Zn3SeS2 in Cc, electrons; HSE06 + spin-orbit coupling; (S²σ/τ)_max at T = 300 K: 1.7 ×10¹⁰ W/(m K² s); (S²σ/τ)_max at T = 600 K: 4.7 ×10¹⁰ W/(m K² s); (S²σ/τ)_max at T = 900 K: 8.4 ×10¹⁰ W/(m K² s)
Ag2HfAs2O6 in C2/m, electrons; r²SCAN + spin-orbit coupling; (S²σ/τ)_max at T = 300 K: 3.1 ×10¹⁰ W/(m K² s); (S²σ/τ)_max at T = 600 K: 8.2 ×10¹⁰ W/(m K² s); (S²σ/τ)_max at T = 900 K: 14 ×10¹⁰ W/(m K² s)